{"compound": "rhombohedral Co4 Ga1 Ti3", "space_group": "R-3m, rhombohedral", "system": "(11-20) slab", "method": "r²SCAN", "remark": "on (11−20), O next to Ti, H to Co and Ti", "barrier to splitting adsorbed H2O in r2SCAN [eV]": 0.39, "transition-state energy for splitting H2O in r2SCAN [eV]": -0.54}
{"compound": "orthorhombic Mg1 Zn5", "space_group": "Cmmm, orthorhombic", "method": "r²SCAN", "interband ε2 (3 eV)": 8.5, "interband ε2 (5 eV)": 1.6}
{"compound": "glassy Si0.74P0.26O2.13", "method": "r2SCAN+rVV10", "remark": "a learned potential made the glass; the cells have voids", "Cahill-Pohl minimum thermal conductivity at 300 K [W/(m K)]": 1.0, "Cahill-Pohl minimum thermal conductivity at high temperature [W/(m K)]": 1.1, "longitudinal speed of sound [km/s]": 5.60, "transverse speed of sound [km/s]": 3.30}
{"compound": "monoclinic Co3 O6 Y1", "space_group": "C2/m, monoclinic", "system": "oxygen self-interstitial (O_i)", "method": "r2SCAN with HSE06 band edges", "remark": "further charges may be stable", "zero phonon line (hole capture at charge -1) [eV]": 2.09, "relaxation energy (hole capture at charge -1) [eV]": 0.43, "mean phonon energy (hole capture at charge -1) [meV]": 35, "lower bound on the Huang Rhys factor (hole capture at charge -1)": 12.3, "classical barrier to nonradiative capture (hole capture at charge -1) [eV]": 1.59, "emission peak if radiative (hole capture at charge -1) [eV]": 1.66}
{"compound": "orthorhombic Fe1 Hf3 Ni2", "space_group": "Cmmm, orthorhombic", "method": "r²SCAN", "mean spins with what they induce (Fe) [μB]": 1.4}
{"compound": "orthorhombic Ba5 O1 Se4", "space_group": "Immm, orthorhombic", "method": "GGA-PBEsol", "hole mass (harmonic mean over directions) [m_e]": 0.507}
{"compound": "stannite copper cadmium germanium selenide", "space_group": "I-42m, tetragonal", "system": "hydrogen interstitial defect (H_i)", "method": "the study of a defect (r2SCAN, against HSE06's band edges)", "defect's formation energy in mid-gap, under the growth that favours it [eV]": 1.52}
{"compound": "Ag2Al2SSe3", "space_group": "No. 5", "system": "Ce atom occupying an Ag lattice site", "method": "r2SCAN with HSE06 band edges", "transition level above valence band (+2/+1) [eV]": 1.72, "transition level below conduction band (+2/+1) [eV]": 0.78, "transition level above valence band (+1/0) [eV]": 2.25, "transition level below conduction band (+1/0) [eV]": 0.25}
{"compound": "wollastonite (monocalcium silicate)", "space_group": "P-1, triclinic", "method": "diffusion Monte Carlo on cohesion (with LDA's fixed nodes)", "cohesive energy by diffusion Monte Carlo [eV per atom]": 6.31}
{"compound": "tetragonal Ir1 Mg1 Rh14", "space_group": "P4/mmm, tetragonal", "method": "r²SCAN", "states at Fermi level with spin-orbit coupling [per eV per atom]": 1.05, "cohesive energy with spin-orbit coupling [eV/atom]": 5.18}
{"compound": "Re/InGaP2(001) interface", "method": "r²SCAN", "interface energy [J/m²]": 1.20}
{"compound": "La2HfRh4Pb3", "space_group": "P-4m2", "method": "PET-MAD-S 1.6 (machine-learned potential)", "lowest optical phonon at the zone centre (negative if imaginary) [cm⁻¹]": 18.51}
{"compound": "wolframite-type ScNbO4", "space_group": "P2/c", "system": "on the lattice of InNbO4", "method": "HSE06+BSE", "binding energy of the lowest direct exciton [eV]": 0.622, "energy of the lowest bright exciton [eV]": 4.562, "refractive index at 589 nm with excitons": 2.350}
{"compound": "GeTe2F12", "space_group": "Pnnm", "method": "r2SCAN+rVV10", "rms displacement at 298 K (Ge, a) [Å]": 0.137, "rms displacement at 298 K (Ge, b) [Å]": 0.110, "rms displacement at 298 K (Ge, c) [Å]": 0.120, "rms displacement at 298 K (Te, a) [Å]": 0.137, "rms displacement at 298 K (Te, b) [Å]": 0.135, "rms displacement at 298 K (Te, c) [Å]": 0.128}
{"compound": "Mg4Zn4S7Se", "space_group": "P3m1", "system": "+3% biaxial strain in the (10-10) plane, other dimensions held", "method": "MACE-MPA-0 (machine-learned potential)", "energy relative to the unstrained cell [meV/atom]": 16.05, "mean in-plane stress, positive in tension [GPa]": 3.598}
{"compound": "tetragonal Mo1 Pt4", "space_group": "I4/m, tetragonal", "system": "+0.5% biaxial strain in the (001) plane", "method": "r²SCAN", "strain normal to the (001) plane [%]": -0.551}
{"compound": "herzenbergite (tin(II) sulfide)", "system": "tin on the sulfur site (Sn_S), in the growth that favours it most", "method": "r2SCAN+rVV10 with HSE06 band edges", "remark": "further charges may be stable", "formation energy with Fermi level at valence band top (charge +4) [eV]": 0.69, "formation energy with Fermi level at valence band top (charge +3) [eV]": 1.18, "formation energy with Fermi level at valence band top (charge +2) [eV]": 1.17, "formation energy with Fermi level at valence band top (charge +1) [eV]": 1.28, "formation energy with Fermi level at valence band top (charge 0) [eV]": 1.52, "formation energy with Fermi level at valence band top (charge -1) [eV]": 2.18}
{"compound": "monoclinic Fe3 Nb2 Pt4", "space_group": "C2/m, monoclinic", "method": "r²SCAN", "volume [Å³/atom]": 14.8}
{"compound": "monoclinic Al2 F2 K2 O3", "space_group": "C2/m, monoclinic", "method": "r²SCAN", "electronic permittivity": 2.20, "ionic permittivity": 5.51, "refractive index": 1.48, "birefringence": 0.009, "reflectance below the gap": 0.038, "electronic polarisability [Å³ per formula unit]": 9.53}
{"compound": "orthorhombic N6 W1 Zr3", "space_group": "Ibca, orthorhombic", "method": "G0W0 with spin-orbit coupling", "calculated band gap [eV]": 1.41}
{"compound": "orthorhombic Br4 Fr1 Tl3", "space_group": "Cmmm, orthorhombic", "method": "HSE", "calculated least direct gap [eV]": 3.39, "calculated band gap with spin-orbit coupling [eV]": 3.01, "calculated least direct gap with spin-orbit coupling [eV]": 3.04}
{"compound": "triclinic distrontium divanadate", "system": "at 300 K", "method": "r²SCAN", "median free path (heat carriers) [nm]": 5.5, "median speed (heat carriers) [km/s]": 2.0, "median lifetime (heat carriers) [ps]": 2.3}
{"compound": "WMoS4", "space_group": "Cmm2", "system": "Re on Mo's site, in the growth that favours it most", "method": "r2SCAN+rVV10 with HSE06 band edges", "formation energy with Fermi level at valence band top (charge +1) [eV]": -0.04, "formation energy with Fermi level at valence band top (charge 0) [eV]": 1.23}
{"compound": "rhombohedral Fe1 Mo1 Ti3 V3", "space_group": "R-3, rhombohedral", "method": "SOGGA", "density of states within about 0.4 eV of the Fermi level [states/eV per atom]": 1.233}
{"compound": "monoclinic C8H12CaN2O8", "space_group": "P21/c, monoclinic", "method": "r2SCAN+rVV10 shifted to the HSE06 gap", "refractive index at 589 nm (at 25° from a)": 1.60, "refractive index at 589 nm (along b)": 1.66, "refractive index at 589 nm (at 51° from c)": 1.71}
{"compound": "SrCu2Sn", "space_group": "R-3m", "method": "PET-MAD-S 1.6 (machine-learned potential)", "lowest optical phonon at the zone centre (negative if imaginary) [cm⁻¹]": 47.84}
{"compound": "monoclinic F2 O3 Rb8", "space_group": "C2/m, monoclinic", "method": "r2SCAN+rVV10", "nearest neighbours (Rb–O) [Å]": 2.66, "nearest neighbours (Rb–F) [Å]": 2.85}
{"compound": "LaAgSi2", "space_group": "P21/m", "method": "r²SCAN", "plasma frequency [eV]": 2.79, "rms Fermi velocity [×10⁵ m/s]": 4.34, "resistivity times mean free path [×10⁻¹⁶ Ω m²]": 30.1, "lowest plasma frequency [eV]": 1.88, "highest plasma frequency [eV]": 3.80, "resistivity times mean free path along best axis [×10⁻¹⁶ Ω m²]": 17.7}
{"compound": "glassy La–Hf–O (18.2 at.% La, 18.2 at.% Hf and 63.6 at.% O)", "system": "substitutional sulfur impurity at the oxygen site (S_O), mean over sites", "method": "HSE", "remark": "this method failed its lab check; a learned potential made the glass", "transition level above valence band (+2/+1) [eV]": 2.77, "transition level below conduction band (+2/+1) [eV]": 2.56, "transition level above valence band (+1/0) [eV]": 1.34, "transition level below conduction band (+1/0) [eV]": 3.99, "transition level above valence band (0/-1) [eV]": 4.82, "transition level below conduction band (0/-1) [eV]": 0.51}
{"compound": "Sn2SbAs", "space_group": "R-3m", "method": "r²SCAN", "formation energy [eV/atom]": 0.01}
{"compound": "orthorhombic ordered W0.1875Mo0.8125", "space_group": "Amm2, orthorhombic", "method": "r²SCAN", "mean Bader charge (W) [e]": -0.17, "mean Bader charge (Mo) [e]": 0.04}
{"compound": "Y5CoSb2", "space_group": "Pnma", "method": "r2SCAN+rVV10", "bulk modulus [GPa]": 64}